DFT results

| crystal | symmetry | theory | result |
|---|---|---|---|
| tetragonal ScAlN2 | P4/mmm | LDA | unit cell volume 38.71 Å³; number of atoms in the cell 4 |
| Ti4Mo2AlSn | R-3m | optB86b-vdW | unit cell volume (hexagonal axes, Z = 3) 391.6 Å³ |
| monoclinic InGa3N2Sb2 | Cm | MACE-MPA-0 (machine-learned potential) | volume of the conventional unit cell 356.6 Å³; number of atoms in the cell 16 |
| monoclinic GeCO4 | P21 | PBE+D3 | volume of the unit cell (12 atoms) 126.9 Å³ |
| tetragonal CrMnFe | I4mm | r²SCAN | conventional cell volume 75.84 Å³; number of formula units Z 2 |
| RaIn2Ga2 | I4/mmm | r²SCAN | unit-cell volume 270.9 Å³; number of atoms in the cell 10 |
| monoclinic TaNb3S8 | P2/m | PBEsol | cell volume V 227.2 Å³; number of atoms in the cell 12 |
| TiNb2Zn | P4mm | r²SCAN | unit cell volume 67.04 Å³; number of atoms in the cell 4 |
| AlNi3Te4Br4 | P1 | rev-vdW-DF2 | cell volume (12 atoms) 285.1 Å³ |
| Ca3In2O6 | I4/mmm | SevenNet-0 (machine-learned potential) | volume of the conventional unit cell 329.3 Å³; number of atoms in the cell 22 |
| CdGa4As4Se | R3m | HSE06 | unit cell volume (hexagonal axes, 30 atoms) 719.4 Å³ |
| tetragonal ZrTaAg | P4/nmm | r²SCAN | unit cell volume 115.2 Å³; number of formula units Z 2 |
| tetragonal Bi3O4I | P4/mmm | r2SCAN+D4 | cell volume V (8 atoms) 152.4 Å³; volume per atom 19.05 Å³ |
| rhombohedral Nb2Mo3 | R-3m | PBEsol | volume of the conventional unit cell (hexagonal axes) 241.4 Å³; number of formula units Z 3; volume per atom 16.09 Å³ |
| orthorhombic CaRh2O4 | Pnma | HSE06 | cell volume V (Z = 4) 299.6 Å³ |
| orthorhombic GeSiCSn | Pmm2 | PET-OMat-S (machine-learned potential) | cell volume (Z = 1) 75.31 Å³; volume per atom 18.83 Å³ |
| AgSbTe2 | R-3m | PBE | volume of the conventional unit cell (hexagonal axes) 343.3 Å³; number of atoms in the cell 12 |
| WSSe | P3m1 | GFN1-xTB (tight binding) | volume of the conventional unit cell 214.3 Å³; number of atoms in the cell 12 |
| tetragonal Pb2TiRuO6 | P4/mmm | MACE-MPA-0 (machine-learned potential) | cell volume (10 atoms) 126.5 Å³; volume per atom 12.65 Å³ |
| Sc2SnSe6 | P-31m | r2SCAN+rVV10 | volume of the unit cell (Z = 1) 223.5 Å³ |
| rhombohedral TiZrC2 | R-3m | MACE-MPA-0 (machine-learned potential) | cell volume V (hexagonal axes) 141.4 Å³; number of formula units Z 3 |
| ε-Au3In | - | PBEsol | cell volume (8 atoms) 143.2 Å³ |
| hexagonal LaAlSn | P-6m2 | r²SCAN | unit cell volume 80.43 Å³; number of formula units Z 1 |
| Ba2Mg4Ga3Al | P-4m2 | r²SCAN | unit-cell volume 263.5 Å³; number of formula units Z 1 |